Calculated properties

NbO2 (C2/m), holes | r2SCAN + spin-orbit coupling (remark: The undoped crystal's own electrons and holes change the coefficient by 10 μV/K or more up to 10²¹ per cm³ at 300 K, up to 10²¹ at 600 K and up to 10²¹ at 900 K, and the second set's often at heavier doping and lower temperature too. Those values, of which some even have their sign reversed, hang on the overlap, and on giving electrons and holes the same relaxation time. r2SCAN can close a real gap. HSE06 gives these bands a gap of 0.33 eV) | absolute Seebeck coefficient S(T = 300 K) at doping level N = 1e+18 cm⁻³: 1 uV/K | absolute Seebeck coefficient S(T = 300 K) at doping level N = 1e+19 cm⁻³: 4 uV/K | absolute Seebeck coefficient S(T = 300 K) at doping level N = 1e+20 cm⁻³: 36 uV/K | absolute Seebeck coefficient S(T = 300 K) at doping level N = 1e+21 cm⁻³: 104 uV/K
YIn3S6 (P2_1/m), negative charge carriers (e⁻) | HSE06 + spin-orbit coupling | absolute Seebeck coefficient S(T = 300 K) at doping level N = 1e+18 cm⁻³: -291 uV/K | absolute Seebeck coefficient S(T = 300 K) at doping level N = 1e+19 cm⁻³: -123 uV/K | absolute Seebeck coefficient S(T = 300 K) at doping level N = 1e+20 cm⁻³: -62 uV/K
cubic BaTiO3 (Pm-3m), holes | r2SCAN + spin-orbit coupling | absolute Seebeck coefficient S(T = 300 K) at doping level N = 1e+18 cm⁻³: 746 uV/K | absolute Seebeck coefficient S(T = 300 K) at doping level N = 1e+19 cm⁻³: 548 uV/K | absolute Seebeck coefficient S(T = 300 K) at doping level N = 1e+20 cm⁻³: 351 uV/K | absolute Seebeck coefficient S(T = 300 K) at doping level N = 1e+21 cm⁻³: 167 uV/K
Ag2CdSnTe3S (Cm), holes | r2SCAN + spin-orbit coupling (remark: The undoped crystal's own electrons and holes change the coefficient by 10 μV/K or more up to 10¹⁸ per cm³ at 300 K, up to 10¹⁹ at 600 K and up to 10²⁰ at 900 K, and the second set's often at heavier doping and lower temperature too. Those values, of which some even have their sign reversed, hang on the gap, and on giving electrons and holes the same relaxation time. r2SCAN usually makes a gap too narrow. HSE06 gives these bands a gap of 0.57 eV) | absolute Seebeck coefficient S(T = 300 K) at doping level N = 1e+18 cm⁻³: 369 uV/K | absolute Seebeck coefficient S(T = 300 K) at doping level N = 1e+19 cm⁻³: 213 uV/K | absolute Seebeck coefficient S(T = 300 K) at doping level N = 1e+20 cm⁻³: 108 uV/K | absolute Seebeck coefficient S(T = 300 K) at doping level N = 1e+21 cm⁻³: 58 uV/K
Sb2AsSe2 (C2/m), negative charge carriers (e⁻) | r2SCAN + spin-orbit coupling (remark: The undoped crystal's own electrons and holes change the coefficient by 10 μV/K or more up to 10¹⁸ per cm³ at 300 K, up to 10¹⁹ at 600 K and up to 10²⁰ at 900 K, and the second set's often at heavier doping and lower temperature too. Those values hang on the gap, and on giving electrons and holes the same relaxation time. r2SCAN usually makes a gap too narrow. HSE06 gives these bands a gap of 0.29 eV) | absolute Seebeck coefficient S(T = 300 K) at doping level N = 1e+18 cm⁻³: -233 uV/K | absolute Seebeck coefficient S(T = 300 K) at doping level N = 1e+19 cm⁻³: -180 uV/K | absolute Seebeck coefficient S(T = 300 K) at doping level N = 1e+20 cm⁻³: -60 uV/K
Sr6CaHf(BO3)6 (R-3), holes | r2SCAN + spin-orbit coupling (remark: The holes are so heavy that they may hop rather than move in bands, which the calculation assumes) | absolute Seebeck coefficient S(T = 300 K) at doping level N = 1e+18 cm⁻³: 766 uV/K | absolute Seebeck coefficient S(T = 300 K) at doping level N = 1e+19 cm⁻³: 567 uV/K | absolute Seebeck coefficient S(T = 300 K) at doping level N = 1e+20 cm⁻³: 368 uV/K | absolute Seebeck coefficient S(T = 300 K) at doping level N = 1e+21 cm⁻³: 164 uV/K
Ag9GaS6 (P1), holes | r2SCAN + spin-orbit coupling (remark: The undoped crystal's own electrons and holes change the coefficient by 10 μV/K or more up to 10¹⁹ per cm³ at 600 K and up to 10²⁰ at 900 K, and the second set's often at heavier doping and lower temperature too. Those values, of which some even have their sign reversed, hang on the gap, and on giving electrons and holes the same relaxation time. r2SCAN usually makes a gap too narrow. HSE06 gives these bands a gap of 0.89 eV) | absolute Seebeck coefficient S(T = 300 K) at doping level N = 1e+18 cm⁻³: 571 uV/K | absolute Seebeck coefficient S(T = 300 K) at doping level N = 1e+19 cm⁻³: 375 uV/K | absolute Seebeck coefficient S(T = 300 K) at doping level N = 1e+20 cm⁻³: 193 uV/K | absolute Seebeck coefficient S(T = 300 K) at doping level N = 1e+21 cm⁻³: 78 uV/K
CaIr2Ge2 (I4/mmm), holes | r2SCAN + spin-orbit coupling (remark: The undoped crystal's own electrons and holes change the coefficient by 10 μV/K or more up to 10²¹ per cm³ at 300 K, up to 10²¹ at 600 K and up to 10²¹ at 900 K, and the second set's often at heavier doping and lower temperature too. Those values, of which some even have their sign reversed, hang on the overlap, and on giving electrons and holes the same relaxation time) | absolute Seebeck coefficient S(T = 300 K) at doping level N = 1e+18 cm⁻³: -1 uV/K | absolute Seebeck coefficient S(T = 300 K) at doping level N = 1e+19 cm⁻³: -1 uV/K | absolute Seebeck coefficient S(T = 300 K) at doping level N = 1e+20 cm⁻³: -1 uV/K | absolute Seebeck coefficient S(T = 300 K) at doping level N = 1e+21 cm⁻³: -1 uV/K
Hg2CdTe3 (Cc), negative charge carriers (e⁻) | HSE06 + spin-orbit coupling | absolute Seebeck coefficient S(T = 300 K) at doping level N = 1e+18 cm⁻³: -89 uV/K | absolute Seebeck coefficient S(T = 300 K) at doping level N = 1e+19 cm⁻³: -35 uV/K
CeHf3O8 (P1), negative charge carriers (e⁻) | HSE06 + spin-orbit coupling (remark: The electrons are so heavy that they may hop rather than move in bands, which the calculation assumes) | absolute Seebeck coefficient S(T = 300 K) at doping level N = 1e+18 cm⁻³: -827 uV/K | absolute Seebeck coefficient S(T = 300 K) at doping level N = 1e+19 cm⁻³: -628 uV/K | absolute Seebeck coefficient S(T = 300 K) at doping level N = 1e+20 cm⁻³: -430 uV/K | absolute Seebeck coefficient S(T = 300 K) at doping level N = 1e+21 cm⁻³: -231 uV/K
Ag2SiSe3 (Cc), holes | r2SCAN + spin-orbit coupling | absolute Seebeck coefficient S(T = 300 K) at doping level N = 1e+18 cm⁻³: 663 uV/K | absolute Seebeck coefficient S(T = 300 K) at doping level N = 1e+19 cm⁻³: 466 uV/K | absolute Seebeck coefficient S(T = 300 K) at doping level N = 1e+20 cm⁻³: 273 uV/K | absolute Seebeck coefficient S(T = 300 K) at doping level N = 1e+21 cm⁻³: 96 uV/K
BaY2MgO5 (Immm), negative charge carriers (e⁻) | HSE06 + spin-orbit coupling | absolute Seebeck coefficient S(T = 300 K) at doping level N = 1e+18 cm⁻³: -457 uV/K | absolute Seebeck coefficient S(T = 300 K) at doping level N = 1e+19 cm⁻³: -263 uV/K | absolute Seebeck coefficient S(T = 300 K) at doping level N = 1e+20 cm⁻³: -99 uV/K | absolute Seebeck coefficient S(T = 300 K) at doping level N = 1e+21 cm⁻³: -28 uV/K
Be2Sn2As3P (C2), holes | r2SCAN + spin-orbit coupling (remark: The undoped crystal's own electrons and holes change the coefficient by 10 μV/K or more up to 10¹⁸ per cm³ at 900 K, and the second set's often at heavier doping and lower temperature too. Those values hang on the gap, and on giving electrons and holes the same relaxation time. r2SCAN usually makes a gap too narrow. HSE06 gives these bands a gap of 1.26 eV) | absolute Seebeck coefficient S(T = 300 K) at doping level N = 1e+18 cm⁻³: 374 uV/K | absolute Seebeck coefficient S(T = 300 K) at doping level N = 1e+19 cm⁻³: 206 uV/K | absolute Seebeck coefficient S(T = 300 K) at doping level N = 1e+20 cm⁻³: 99 uV/K | absolute Seebeck coefficient S(T = 300 K) at doping level N = 1e+21 cm⁻³: 36 uV/K
SrO (Pm-3m), electrons | HSE06 + spin-orbit coupling | absolute Seebeck coefficient S(T = 300 K) at doping level N = 1e+18 cm⁻³: -506 uV/K | absolute Seebeck coefficient S(T = 300 K) at doping level N = 1e+19 cm⁻³: -310 uV/K | absolute Seebeck coefficient S(T = 300 K) at doping level N = 1e+20 cm⁻³: -131 uV/K | absolute Seebeck coefficient S(T = 300 K) at doping level N = 1e+21 cm⁻³: -33 uV/K
AgMnO4 (P2_1/c), holes | r2SCAN + spin-orbit coupling (remark: The undoped crystal's own electrons and holes change the coefficient by 10 μV/K or more up to 10¹⁸ per cm³ at 600 K and up to 10²⁰ at 900 K, and the second set's often at heavier doping and lower temperature too. Those values hang on the gap, and on giving electrons and holes the same relaxation time. r2SCAN usually makes a gap too narrow. HSE06 gives these bands a gap of 1.41 eV) | absolute Seebeck coefficient S(T = 300 K) at doping level N = 1e+18 cm⁻³: 648 uV/K | absolute Seebeck coefficient S(T = 300 K) at doping level N = 1e+19 cm⁻³: 450 uV/K | absolute Seebeck coefficient S(T = 300 K) at doping level N = 1e+20 cm⁻³: 254 uV/K | absolute Seebeck coefficient S(T = 300 K) at doping level N = 1e+21 cm⁻³: 79 uV/K
PbCN2 (Pnma), negative charge carriers (e⁻) | r2SCAN + spin-orbit coupling | absolute Seebeck coefficient S(T = 300 K) at doping level N = 1e+18 cm⁻³: -494 uV/K | absolute Seebeck coefficient S(T = 300 K) at doping level N = 1e+19 cm⁻³: -299 uV/K | absolute Seebeck coefficient S(T = 300 K) at doping level N = 1e+20 cm⁻³: -124 uV/K | absolute Seebeck coefficient S(T = 300 K) at doping level N = 1e+21 cm⁻³: -27 uV/K
L21 Fe2NbAl, negative charge carriers (e⁻) | r2SCAN + spin-orbit coupling (remark: The undoped crystal's own electrons and holes change the coefficient by 10 μV/K or more up to 10¹⁹ per cm³ at 600 K and up to 10²⁰ at 900 K, and the second set's often at heavier doping and lower temperature too. Those values, of which some even have their sign reversed, hang on the gap, and on giving electrons and holes the same relaxation time) | absolute Seebeck coefficient S(T = 300 K) at doping level N = 1e+18 cm⁻³: -508 uV/K | absolute Seebeck coefficient S(T = 300 K) at doping level N = 1e+19 cm⁻³: -324 uV/K | absolute Seebeck coefficient S(T = 300 K) at doping level N = 1e+20 cm⁻³: -208 uV/K | absolute Seebeck coefficient S(T = 300 K) at doping level N = 1e+21 cm⁻³: -135 uV/K
Ca5(PO4)3F (P6_3/m), negative charge carriers (e⁻) | HSE06 + spin-orbit coupling | absolute Seebeck coefficient S(T = 300 K) at doping level N = 1e+18 cm⁻³: -408 uV/K | absolute Seebeck coefficient S(T = 300 K) at doping level N = 1e+19 cm⁻³: -216 uV/K | absolute Seebeck coefficient S(T = 300 K) at doping level N = 1e+20 cm⁻³: -69 uV/K
YRhGe2 (Immm), holes | r2SCAN + spin-orbit coupling (remark: The undoped crystal's own electrons and holes change the coefficient by 10 μV/K or more up to 10²¹ per cm³ at 300 K, up to 10²¹ at 600 K and up to 10²¹ at 900 K, and the second set's often at heavier doping and lower temperature too. Those values, of which some even have their sign reversed, hang on the overlap, and on giving electrons and holes the same relaxation time) | absolute Seebeck coefficient S(T = 300 K) at doping level N = 1e+18 cm⁻³: -3 uV/K | absolute Seebeck coefficient S(T = 300 K) at doping level N = 1e+19 cm⁻³: -3 uV/K | absolute Seebeck coefficient S(T = 300 K) at doping level N = 1e+20 cm⁻³: -3 uV/K | absolute Seebeck coefficient S(T = 300 K) at doping level N = 1e+21 cm⁻³: -1 uV/K
La(CN2)F (Cmcm), negative charge carriers (e⁻) | r2SCAN + spin-orbit coupling | absolute Seebeck coefficient S(T = 300 K) at doping level N = 1e+18 cm⁻³: -486 uV/K | absolute Seebeck coefficient S(T = 300 K) at doping level N = 1e+19 cm⁻³: -291 uV/K | absolute Seebeck coefficient S(T = 300 K) at doping level N = 1e+20 cm⁻³: -119 uV/K | absolute Seebeck coefficient S(T = 300 K) at doping level N = 1e+21 cm⁻³: -32 uV/K
Th2N2Te (I4/mmm), holes | HSE06 + spin-orbit coupling | absolute Seebeck coefficient S(T = 300 K) at doping level N = 1e+18 cm⁻³: 376 uV/K | absolute Seebeck coefficient S(T = 300 K) at doping level N = 1e+19 cm⁻³: 190 uV/K | absolute Seebeck coefficient S(T = 300 K) at doping level N = 1e+20 cm⁻³: 72 uV/K | absolute Seebeck coefficient S(T = 300 K) at doping level N = 1e+21 cm⁻³: 39 uV/K
MgZr(SO4)3 (R3c), holes | HSE06 + spin-orbit coupling (remark: The holes are so heavy that they may hop rather than move in bands, which the calculation assumes) | absolute Seebeck coefficient S(T = 300 K) at doping level N = 1e+18 cm⁻³: 682 uV/K | absolute Seebeck coefficient S(T = 300 K) at doping level N = 1e+19 cm⁻³: 484 uV/K | absolute Seebeck coefficient S(T = 300 K) at doping level N = 1e+20 cm⁻³: 291 uV/K | absolute Seebeck coefficient S(T = 300 K) at doping level N = 1e+21 cm⁻³: 131 uV/K
Sr3Ta2O8 (C2/c), holes | HSE06 + spin-orbit coupling (remark: The holes are so heavy that they may hop rather than move in bands, which the calculation assumes) | absolute Seebeck coefficient S(T = 300 K) at doping level N = 1e+18 cm⁻³: 750 uV/K | absolute Seebeck coefficient S(T = 300 K) at doping level N = 1e+19 cm⁻³: 552 uV/K | absolute Seebeck coefficient S(T = 300 K) at doping level N = 1e+20 cm⁻³: 353 uV/K | absolute Seebeck coefficient S(T = 300 K) at doping level N = 1e+21 cm⁻³: 149 uV/K
IrAsSe (Pca2_1), holes | r2SCAN + spin-orbit coupling | absolute Seebeck coefficient S(T = 300 K) at doping level N = 1e+18 cm⁻³: 611 uV/K | absolute Seebeck coefficient S(T = 300 K) at doping level N = 1e+19 cm⁻³: 415 uV/K | absolute Seebeck coefficient S(T = 300 K) at doping level N = 1e+20 cm⁻³: 232 uV/K | absolute Seebeck coefficient S(T = 300 K) at doping level N = 1e+21 cm⁻³: 85 uV/K
Bi4Se3S3 (Pmc2_1), negative charge carriers (e⁻) | r2SCAN + spin-orbit coupling (remark: The undoped crystal's own electrons and holes change the coefficient by 10 μV/K or more up to 10¹⁸ per cm³ at 900 K, and the second set's often at heavier doping and lower temperature too. Those values hang on the gap, and on giving electrons and holes the same relaxation time. r2SCAN usually makes a gap too narrow. HSE06 gives these bands a gap of 1.11 eV) | absolute Seebeck coefficient S(T = 300 K) at doping level N = 1e+18 cm⁻³: -503 uV/K | absolute Seebeck coefficient S(T = 300 K) at doping level N = 1e+19 cm⁻³: -307 uV/K | absolute Seebeck coefficient S(T = 300 K) at doping level N = 1e+20 cm⁻³: -124 uV/K | absolute Seebeck coefficient S(T = 300 K) at doping level N = 1e+21 cm⁻³: -24 uV/K
antiperovskite Ba3SnO (Pm-3m), negative charge carriers (e⁻) | HSE06 + spin-orbit coupling | absolute Seebeck coefficient S(T = 300 K) at doping level N = 1e+18 cm⁻³: -24 uV/K | absolute Seebeck coefficient S(T = 300 K) at doping level N = 1e+19 cm⁻³: -132 uV/K | absolute Seebeck coefficient S(T = 300 K) at doping level N = 1e+20 cm⁻³: -70 uV/K | absolute Seebeck coefficient S(T = 300 K) at doping level N = 1e+21 cm⁻³: -35 uV/K
AgGeNbO5 (C2/c), negative charge carriers (e⁻) | r2SCAN + spin-orbit coupling | absolute Seebeck coefficient S(T = 300 K) at doping level N = 1e+18 cm⁻³: -537 uV/K | absolute Seebeck coefficient S(T = 300 K) at doping level N = 1e+19 cm⁻³: -342 uV/K | absolute Seebeck coefficient S(T = 300 K) at doping level N = 1e+20 cm⁻³: -167 uV/K | absolute Seebeck coefficient S(T = 300 K) at doping level N = 1e+21 cm⁻³: -71 uV/K
YbMgGa4 (P-6m2), holes | HSE06 + spin-orbit coupling | absolute Seebeck coefficient S(T = 300 K) at doping level N = 1e+18 cm⁻³: -10 uV/K | absolute Seebeck coefficient S(T = 300 K) at doping level N = 1e+19 cm⁻³: -10 uV/K | absolute Seebeck coefficient S(T = 300 K) at doping level N = 1e+20 cm⁻³: -10 uV/K | absolute Seebeck coefficient S(T = 300 K) at doping level N = 1e+21 cm⁻³: -4 uV/K
Ca3Lu4O9 (R3), negative charge carriers (e⁻) | HSE06 + spin-orbit coupling | absolute Seebeck coefficient S(T = 300 K) at doping level N = 1e+18 cm⁻³: -381 uV/K | absolute Seebeck coefficient S(T = 300 K) at doping level N = 1e+19 cm⁻³: -193 uV/K | absolute Seebeck coefficient S(T = 300 K) at doping level N = 1e+20 cm⁻³: -59 uV/K
ZnAl4As4Se (R3m), holes | r2SCAN + spin-orbit coupling | absolute Seebeck coefficient S(T = 300 K) at doping level N = 1e+18 cm⁻³: 435 uV/K | absolute Seebeck coefficient S(T = 300 K) at doping level N = 1e+19 cm⁻³: 243 uV/K | absolute Seebeck coefficient S(T = 300 K) at doping level N = 1e+20 cm⁻³: 98 uV/K | absolute Seebeck coefficient S(T = 300 K) at doping level N = 1e+21 cm⁻³: 40 uV/K
RuGa3 (P42/mnm), electrons | r2SCAN + spin-orbit coupling (remark: The undoped crystal's own electrons and holes change the coefficient by 10 μV/K or more up to 10¹⁸ per cm³ at 600 K and up to 10²⁰ at 900 K, and the second set's often at heavier doping and lower temperature too. Those values, of which some even have their sign reversed, hang on the gap, and on giving electrons and holes the same relaxation time. HSE06 gives these bands a gap of 0.80 eV) | absolute Seebeck coefficient S(T = 300 K) at doping level N = 1e+18 cm⁻³: -525 uV/K | absolute Seebeck coefficient S(T = 300 K) at doping level N = 1e+19 cm⁻³: -330 uV/K | absolute Seebeck coefficient S(T = 300 K) at doping level N = 1e+20 cm⁻³: -163 uV/K | absolute Seebeck coefficient S(T = 300 K) at doping level N = 1e+21 cm⁻³: -92 uV/K
Ba2LaAuO6 (Fm-3m), electrons | r2SCAN + spin-orbit coupling | absolute Seebeck coefficient S(T = 300 K) at doping level N = 1e+18 cm⁻³: -628 uV/K | absolute Seebeck coefficient S(T = 300 K) at doping level N = 1e+19 cm⁻³: -430 uV/K | absolute Seebeck coefficient S(T = 300 K) at doping level N = 1e+20 cm⁻³: -232 uV/K | absolute Seebeck coefficient S(T = 300 K) at doping level N = 1e+21 cm⁻³: -54 uV/K